## trigonal Ge<sub>2</sub>Si (space group No. 164)
LDA results
volume of the conventional unit cell: 125.9 Å³
number of formula units Z: 2

## tetragonal intermetallic LaPt<sub>2</sub>Cu<sub>2</sub> (space group No. 123)
MS2 results
unit cell volume: 91.15 Å³
number of formula units Z: 1

## orthorhombic intermetallic Ba<sub>3</sub>Zn<sub>3</sub>Ga<sub>2</sub> (space group No. 63)
r2SCAN results
cell volume V: 931.5 Å³
number of formula units Z: 4

## monoclinic intermetallic Au<sub>2</sub>AgPd<sub>7</sub>Sn<sub>2</sub> (space group No. 8)
PBEsol results
unit cell volume (24 atoms): 384.4 Å³
volume per atom: 16.02 Å³